DFT results

compound & symmetry & functional & result \\
\hline
CdS & P6$_3$/mmc, no. 194 & DFT-r2SCAN & unit-cell volume 82.16 Å³; number of atoms in the cell 4 \\
ordered Mg$_{0.25}$Cd$_{0.375}$Zn$_{0.375}$O & P3m1, no. 156 & MACE-MPA-0 (machine-learned potential) & unit-cell volume (16 atoms) 223.6 Å³ \\